First-principles data

formula & symmetry & theory & result \\
\hline
Zn$_2$Ag$_4$MgLa & No. 166 & r2SCAN & mean Bader basin volume (La) 23.9 Å³; mean Bader basin volume (Mg) 6.0 Å³; mean Bader basin volume (Ag) 23.8 Å³; mean Bader basin volume (Zn) 16.9 Å³ \\
SnPb$_2$GeTe$_4$ & No. 74 & HSE06 & calculated least direct gap 0.36 eV \\
RhLaCa$_2$ & No. 63 & r2SCAN & states at the Fermi level 0.49 per eV per atom \\
Ti$_3$AsN & No. 63 & r2SCAN & absorption of a small sphere in water (400 to 700 nm) 17 μm²/μm³; absorption of a small sphere in water (700 to 1350 nm) 4.6 μm²/μm³ \\
TiGaLaO$_5$ & No. 15 & r2SCAN & electron density of states mass 1.8 m_e; effective density of conduction states at 300 K 6.1e+19 per cm³; distance to the next conduction band 0.04 eV; hole mass 2.4 m_e; hole density of states mass 4.7 m_e; effective density of valence states at 300 K 2.6e+20 per cm³ \\
SrCdInCl5 & C2/c & r²SCAN+rVV10 & energy above hull 102 meV/atom; cohesive energy 3.35 eV/atom; density 3.24 g/cm³ \\
CuAu-ordered InGaSb2 & P-4m2 & r²SCAN+rVV10 & net moment 0.00 μB per atom \\
BaIn2Se4 & I422 & r²SCAN+rVV10 & mean Bader charge (Ba) 1.50 e; mean Bader charge (In) 1.12 e; mean Bader charge (Se) -0.93 e \\